First-principles data

Compound & Space group & Functional & Remark & Result \\
\hline
Bi$_4$Ta$_6$Nb$_{13}$O$_{13}$ & P4mm, no. 99 & DFT-r2SCAN & with spin-orbit coupling & E$_{compound}$ − E$_{competing}$ phases 91 meV atom⁻¹ \\
Mg$_7$Zn$_{10}$As$_2$Te$_{14}$ & Fmm2, no. 42 & DFT-r2SCAN & - & E$_{compound}$ − E$_{competing}$ phases 37 meV atom⁻¹ \\
MgGe4Te5 & I4 & r2SCAN+rVV10 & with spin-orbit coupling & E$_{compound}$ − E$_{competing}$ phases 51 meV atom⁻¹ \\
TiNb$_5$SnTe & Fmmm, no. 69 & r2SCAN+rVV10 & with spin-orbit coupling & E$_{compound}$ − E$_{competing}$ phases 41 meV atom⁻¹ \\
GaAlO$_3$ & Pna2$_1$, no. 33 & DFT-r2SCAN & - & E$_{compound}$ − E$_{competing}$ phases 34 meV atom⁻¹; cohesive energy 5.65 eV per atom \\
TlInSeS & R3m, no. 160 & HSE06+D3 & - & E$_{compound}$ − E$_{competing}$ phases 18 meV atom⁻¹ \\
Y$_2$Tc$_3$Ga & P6$_3$/mmc, no. 194 & DFT-r2SCAN & - & E$_{compound}$ − E$_{competing}$ phases 10 meV atom⁻¹; DOS(E$_F$) 0.62 per eV per atom \\
calcium pyrovanadate & P-1, no. 2 & r2SCAN+U & - & E$_{compound}$ − E$_{competing}$ phases 14 meV atom⁻¹ \\
ordered Mg$_{0.8}$Hg$_{0.2}$S & C2/m, no. 12 & r2SCAN+rVV10 & - & E$_{compound}$ − E$_{competing}$ phases 36 meV atom⁻¹ \\